Formula, Space group, Method, Result
Na2CdSnTe4, No. 82, AM05+U, unit cell volume 616.6 Å³; number of atoms in the cell 16; volume per atom 38.54 Å³
YGe2TaO6, No. 225, MACE-MPA-0 (machine-learned potential), unit cell volume (40 atoms) 582.0 Å³; volume per atom 14.55 Å³
WCoAl5, No. 123, optB86b-vdW, unit cell volume (Z = 1) 104.3 Å³
ZrVGa, P4/nmm, DFT (PBEsol), unit cell volume 100.5 Å³; number of atoms in the cell 6; volume per atom 16.76 Å³
SrCa2Ga3, P4/mmm, r2SCAN+SOC, unit cell volume (Z = 1) 155.1 Å³
CoSnH6, R-3, N12, unit cell volume (hexagonal axes) 183.5 Å³; number of formula units Z 3
ZrCoAl5, No. 123, DFT (r2SCAN), unit cell volume (7 atoms) 111.6 Å³
NaGeI3, No. 161, r2SCAN+rVV10, "unit cell volume (hexagonal axes, 30 atoms) 1090 Å³; volume per atom 36.32 Å³"
CuGa4, No. 229, PET-OMat-S (machine-learned potential), unit cell volume (Z = 2) 188.8 Å³
LiBH4 (lithium tetrahydroborate), No. 36, DFT (PBEsol), unit cell volume 198.0 Å³; number of atoms in the cell 24; volume per atom 8.250 Å³
Pb4HgS5, No. 5, r2SCAN+rVV10, unit cell volume 1036 Å³; number of atoms in the cell 40
ZrNi2Si2, No. 139, DFT (PBEsol), unit cell volume 134.1 Å³; number of atoms in the cell 10; volume per atom 13.41 Å³
LaGd5PtMg2, No. 38, DFT (PBEsol), unit cell volume (18 atoms) 507.1 Å³; volume per atom 28.17 Å³
NbO2 (niobium(IV) oxide), No. 194, r2SCAN+D3(BJ)-ATM, unit cell volume (6 atoms) 74.51 Å³
VPdGe, No. 119, DFT (r2SCAN), unit cell volume 102.3 Å³; number of atoms in the cell 6; volume per atom 17.05 Å³
Al3Ga3S6Te2Se, No. 8, hybrid DFT (HSE06), unit cell volume 734.5 Å³; number of atoms in the cell 30; volume per atom 24.48 Å³
SrCd2Ag3, No. 191, DFT (PBEsol), unit cell volume 132.4 Å³; number of atoms in the cell 6
ordered Mg0.25Zn0.75Te, No. 121, r2SCAN+rVV10, unit cell volume (16 atoms) 471.4 Å³
CoNiSi, Pnma, DFT (r2SCAN), unit cell volume (12 atoms) 125.6 Å³
LiMgPdSn, No. 216, PET-OMat-S (machine-learned potential), unit cell volume 275.6 Å³; number of formula units Z 4
NiFe2O4 (NFO), No. 51, r2SCAN+U, unit cell volume 149.0 Å³; number of formula units Z 2
chalcopyrite AIS, No. 122, PET-OMat-S+D3(BJ) (machine-learned potential), unit cell volume 387.8 Å³; number of formula units Z 4
LaCo2Ga5, Immm, DFT (r2SCAN), unit cell volume 268.8 Å³; number of formula units Z 2
Ca(SCN)2 (calcium thiocyanate), No. 12, r2SCAN+rVV10, unit cell volume 247.8 Å³; number of formula units Z 2; volume per atom 17.70 Å³